Crystal  Symmetry  System  Theory  Result
CaZrSi2O7  C2  P on Si's site  r2SCAN with HSE06 band edges  transition level above valence band (+1/0) 5.15 eV; transition level below conduction band (+1/0) 1.45 eV; transition level above valence band (-1/-2) 6.25 eV; transition level below conduction band (-1/-2) 0.34 eV; transition level above valence band (-2/-3) 6.45 eV; transition level below conduction band (-2/-3) 0.14 eV
Zr2Co2Ag  P4/mbm  -  r²SCAN  resistivity times mean free path along worst axis 19.5 ×10⁻¹⁶ Ω m²
GaLuCaO4  Pnma  -  HSE06  calculated least direct gap 5.17 eV; calculated band gap with spin-orbit coupling 5.15 eV; calculated least direct gap with spin-orbit coupling 5.15 eV
GaInZnTe2Se2  P1  -  r2SCAN+rVV10  isochoric specific heat at 298 K 0.252 J/(g K)
LaC  C2/m  -  r2SCAN+rVV10  field gradient Vzz (La) -11.0 ×10²¹ V/m²; field gradient's asymmetry (La) 0.99; quadrupole coupling size (La) 54.9 MHz; highest NQR line (La) 10.5 MHz; field gradient Vzz (C) -4.13 ×10²¹ V/m²; field gradient's asymmetry (C) 0.10
monoclinic Cu2SiSe3(010) on top of rhombohedral TiNb3O6(10-11)  -  -  r2SCAN+rVV10 with HSE06 band edges  valence offset (film less substrate) 0.421 eV; conduction offset (film less substrate) 0.486 eV
Fe3Sr2O3Se2  Pbam  -  r²SCAN  shear modulus 43.0 GPa; Young's modulus 110 GPa; Poisson ratio 0.28; density 5.76 g/cm³; hydrostatic bulk modulus 78.3 GPa; universal anisotropy index 0.87
AgPt3Ni2  P4/mmm  -  r²SCAN  sizes of spin moments (with spin-orbit coupling, Ni) 1.02 μB; net spin moment (with spin-orbit coupling) 2.84 μB per formula unit
Pd2FeV  P4/mmm  -  r²SCAN  elastic constant (C11) 234 GPa; elastic constant (C12) 148 GPa; elastic constant (C13) 127 GPa; elastic constant (C33) 279 GPa; elastic constant (C44) 118 GPa; elastic constant (C66) 136 GPa
Zr3Au5  P4/mmm  -  r²SCAN  formation energy -0.6 eV per atom
C21H12OS2  P2/c  -  r2SCAN+rVV10  formation energy 0.0 eV per atom
Pu3CoRb2O12  P-1  -  r2SCAN+U  formation energy -2.3 eV per atom
C15H10ClFO2S  P-1  -  r2SCAN+rVV10  electron mass (at 13° from [01−1]) 7.6 m_e; electron mass (at 9° from the normal to the bc plane) 10 m_e; electron mass (at 8° from [011]) 16 m_e
In2Ag2Te3S  C2  indium vacancy (V_In)  HSE06  transition level above valence band (+1/-1) 0.19 eV; transition level below conduction band (+1/-1) 0.87 eV
Np3Ba4KO12  Im-3m  -  r²SCAN  magnetic moment 0.0 μB per atom
V(CO3)2  I-42d  -  r2SCAN+U  distance to the next valence band of its spin 0.00 eV